First-principles data

Q: What does r2SCAN+rVV10 give for In32BiP31 (P-43m)?
A: The total spin moment per formula unit is 0.00 μB.

Q: What does r2SCAN+rVV10 give for monoclinic Na2PdBr6 (P2_1/c)?
A: The net moment is 0.00 μB/formula unit.

Task: estimate the DFT-PBEsol result for rhombohedral Pd3Pb2Se2 (R-3m).
Answer: total magnetization 0.00 μB per formula unit

Q: What does DFT (r2SCAN) give for Ta5Ge (P-3)?
A: The magnetic moment per formula unit is 0.00 μB.

Q: What does DFT (r2SCAN) give for Ba3Bi2TeO9 (C2)?
A: The total spin moment per formula unit is 0.00 μB.

Q: What does DFT (r2SCAN) give for tetragonal Ta2B (I4/mcm)?
A: The M_tot per f.u. is 0.00 μB.

Task: estimate the r2SCAN+D4 result for tetragonal Ta2NbBr7 (I4/mmm).
Answer: total magnetic moment 0.00 μB/formula unit

Task: estimate the r2SCAN+rVV10 result for cubic Cu2O (Fd-3m).
Answer: total magnetic moment 0.00 μB/formula unit

Task: estimate the hybrid DFT (HSE06) result for orthorhombic Fe2O3 (Imm2).
Answer: total magnetic moment per formula unit 0.00 μB

Task: estimate the r2SCAN+U result for rhombohedral Tl2Ni3F8 (R-3m) (remark: the magnetic order is undecided).
Answer: magnetic moment 6.00 μB per formula unit

Q: What does r2SCAN+U give for trigonal Rb3Cu2NiF9 (P-3m1)?
A: The net magnetic moment is 0.00 μB per formula unit.

Q: What does DFT (r2SCAN) give for tetragonal LaPtH3 (I4/mcm)?
A: The net magnetic moment is 0.00 μB per formula unit.

Q: What does DFT (r2SCAN) give for trigonal U2N2S (P-3m1)?
A: The magnetic moment is 0.00 μB per formula unit.

Task: estimate the optB86b-vdW result for tetragonal TaCrC2 (P4/mmm) (remark: another spin order may be lower).
Answer: total spin moment per formula unit 2.03 μB

Task: estimate the r2SCAN+rVV10 result for hexagonal Ca3La3GaSi2 (P-62m).
Answer: total magnetization 1.95 μB per formula unit

Q: What does revPBE give for Ti3SiC2 MAX phase?
A: The total spin moment is 0.00 μB/formula unit.